Computed values

compound, symmetry, functional, Pugh's ratio B/G, longitudinal acoustic velocity [km s⁻¹], shear sound velocity [km s⁻¹], average elastic wave velocity vm [km s⁻¹], Debye temperature [K], amorphous limit of the lattice thermal conductivity [W/m·K]
CsSmGeS4, #19, r2SCAN+rVV10, 1.89, 3.27, 1.82, 2.03, 200, 0.42